Simulation summary

| Compound | Symmetry | Method | Result |
|---|---|---|---|
| ordered HfZr0.5Ti0.5Si | Fmm2, orthorhombic | r2SCAN meta-GGA | volume of the unit cell 433.1 Å³; number of atoms in the cell 24 |
| GeMgSb2 | R-3m, rhombohedral | r2SCAN+D3(BJ) | volume of the unit cell (hexagonal axes) 292.6 Å³; number of atoms in the cell 12; volume per atom 24.38 Å³ |
| Ga3N5Y2 | Immm, orthorhombic | r2SCAN meta-GGA | volume of the unit cell (20 atoms) 235.0 Å³ |
| FeHf2Si2 | Immm, orthorhombic | DFT (PBEsol) | volume of the unit cell (10 atoms) 151.4 Å³ |
| As3Sn4 | R-3m, rhombohedral | DFT (PBE) | volume of the unit cell (hexagonal axes, 21 atoms) 557.8 Å³ |
| AlGa4InSb6 | P3m1, trigonal | MACE-MPA-0 (machine-learned potential) | volume of the unit cell 370.0 Å³; number of atoms in the cell 12 |
| Ta5W | P4/mmm, tetragonal | HSE06 hybrid DFT | volume of the unit cell (Z = 1) 106.1 Å³ |
| PdInSn | F-43m | r2SCAN+D3(BJ)-ATM | volume of the unit cell (Z = 4) 262.1 Å³; volume per atom 21.85 Å³ |